Simulation summary

SrO2 [C2/c, no. 15], biaxially strained by -0.75% in the (001) plane
functional: PET-OMat-S (machine-learned potential)
energy difference ΔE with respect to the unstrained lattice: 0.672 meV/atom
mean in-plane stress (negative in compression): -0.916 GPa

Hg2STe [P-4m2, no. 115], biaxially strained by +2% in the (001) plane
functional: PBEsol+D3(BJ)
energy difference ΔE with respect to the unstrained lattice: 2.509 meV/atom
mean in-plane stress (negative in compression): 0.713 GPa

wadsleyite (Mg2SiO4) [Imma], +3.6% biaxial strain in the (001) plane
functional: PET-OMAD-S (machine-learned potential)
energy difference ΔE with respect to the unstrained lattice: 23.67 meV/atom
mean in-plane stress (negative in compression): 10.06 GPa

Ag4S3O3 [P1, no. 1], +2% equibiaxial strain in (100), other strain components zero
functional: GGA-PBEsol
energy difference ΔE with respect to the unstrained lattice: 5.900 meV/atom
mean in-plane stress (negative in compression): 2.814 GPa

SnBa2Te3 [C2/c, no. 15], biaxially strained by -0.75% in the (001) plane
functional: GGA-PBEsol
energy difference ΔE with respect to the unstrained lattice: 0.917 meV/atom
mean in-plane stress (negative in compression): -0.463 GPa

AlAsO4 [I-4, no. 82], +3% equibiaxial strain in (001), other strain components zero
functional: GGA-PBEsol
energy difference ΔE with respect to the unstrained lattice: 3.895 meV/atom
mean in-plane stress (negative in compression): 1.264 GPa

Sn4Si7C [Pm, no. 6], biaxially strained by +2% in the (010) plane
functional: PET-OMAD-S (machine-learned potential)
energy difference ΔE with respect to the unstrained lattice: 7.249 meV/atom
mean in-plane stress (negative in compression): 2.608 GPa

Ni5Fe [Cmmm, no. 65], +4.5% strain along [001], no Poisson relaxation
functional: PET-OMat-S (machine-learned potential)
energy difference ΔE with respect to the unstrained lattice: 17.21 meV/atom
uniaxial tensile stress (negative in compression): 10.88 GPa

NbP2 [C2/m, no. 12], +3% equibiaxial strain in (001), other strain components zero
functional: HSE
energy difference ΔE with respect to the unstrained lattice: 33.75 meV/atom
mean in-plane stress (negative in compression): 11.13 GPa

Sn3O4 [P21/c], +3.6% biaxial strain in the (100) plane
functional: rVV10
energy difference ΔE with respect to the unstrained lattice: 17.49 meV/atom
mean in-plane stress (negative in compression): 4.276 GPa

Si2CGe [I-42d], -1.5% biaxial strain in the (001) plane
functional: PET-OMat-S (machine-learned potential)
energy difference ΔE with respect to the unstrained lattice: 5.095 meV/atom
mean in-plane stress (negative in compression): -3.658 GPa

Ni7Mo [Fm-3m, no. 225], biaxially strained by -1.5% in the (001) plane
functional: EAM (force field)
energy difference ΔE with respect to the unstrained lattice: 2.614 meV/atom
mean in-plane stress (negative in compression): -2.580 GPa